Computed values

- V<sub>3</sub>OI<sub>7</sub> [P3m1]: r2SCAN+U+rVV10 monolayer total magnetic moment 6 μB per formula unit, layer thickness between outermost atomic planes 3.36 Å, single-layer strain on separation from the parent crystal 0.0 %, basal spacing of the crystal 6.77 Å, shortest interlayer contact 4.06 Å